Calculated properties

| compound | space group | functional | result |
|---|---|---|---|
| Mn11 N14 W3 | No. 5 | r²SCAN | cell volume 683.8 Å³; number of formula units Z 2; volume per atom 12.21 Å³ |
| C4 Mo3 Si1 | No. 215 | PET-OMat-S (machine-learned potential) | volume of the unit cell 98.69 Å³; number of formula units Z 1 |
| RbK2MnO3 | C2/m | PBE+U | volume of the unit cell 548.0 Å³; number of formula units Z 4 |
| Bi2 Se3 | No. 12 | r2SCAN+rVV10 | volume of the conventional unit cell 575.6 Å³; number of atoms in the cell 20; volume per atom 28.78 Å³ |
| Al2 Ga1 V3 Zn6 | No. 12 | r²SCAN | cell volume V (Z = 2) 329.2 Å³; volume per atom 13.72 Å³ |
| Co6 Mn1 Ni1 | No. 123 | MEAM (force field) | volume of the unit cell 88.65 Å³; number of atoms in the cell 8; volume per atom 11.08 Å³ |
| ordered In₀.₂₅Sc₀.₃₇₅Al₀.₃₇₅N | No. 6 | GGA-PBE | volume of the conventional unit cell (16 atoms) 212.5 Å³; volume per atom 13.28 Å³ |
| Y2ScAs2 | P4/mbm | r²SCAN | conventional cell volume 227.6 Å³; number of atoms in the cell 10; volume per atom 22.76 Å³ |
| Ag1 Cu2 Sb1 Te4 | No. 121 | GGA-PBEsol | cell volume (Z = 2) 458.6 Å³ |
| Pt3 Rh1 | No. 47 | vdW-DF-C09 | unit cell volume (Z = 1) 58.91 Å³ |
| O5 Ta1 V1 | No. 31 | RPBE | unit cell volume 191.0 Å³; number of atoms in the cell 14 |
| B2 Ir2 Sr1 | No. 70 | GGA-PBEsol | unit-cell volume (Z = 8) 603.0 Å³ |
| Ga3 Pt2 Zn1 | No. 115 | r²SCAN | cell volume V (6 atoms) 104.0 Å³ |
| HfTiZr2O8 | Immm | GGA-PBE | unit-cell volume (24 atoms) 297.8 Å³ |
| Ti6MoGe | R-3m | r²SCAN | unit-cell volume (hexagonal axes) 393.1 Å³; number of atoms in the cell 24 |
| Cr1 Fe1 Te5 | No. 14 | r2SCAN+rVV10 | cell volume V (56 atoms) 1471 Å³ |
| La2AuSi | Pmmm | optB88-vdW | unit cell volume (Z = 1) 104.2 Å³ |
| BaGeAs2 | C2/c | HSE06+D3 | unit cell volume (Z = 4) 414.4 Å³ |
| WMo2N3 | P-3m1 | GGA-PBEsol | cell volume (Z = 2) 118.3 Å³; volume per atom 9.856 Å³ |
| TiAlCo2 | P4/mmm | PET-OMat-S (machine-learned potential) | volume of the conventional unit cell (Z = 1) 49.51 Å³; volume per atom 12.38 Å³ |
| Mn1 P4 Ru1 | No. 10 | r²SCAN | conventional cell volume 83.88 Å³; number of atoms in the cell 6 |
| Bi2 Cu2 Mg1 O8 Sr2 | No. 139 | PBE+D3 | unit cell volume (30 atoms) 426.4 Å³ |
| O6 Sr2 Te1 Zn1 | No. 87 | r²SCAN | unit cell volume 250.8 Å³; number of formula units Z 2 |
| Au1 Ca1 Eu1 N1 | No. 63 | r²SCAN | volume of the unit cell 325.6 Å³; number of atoms in the cell 16 |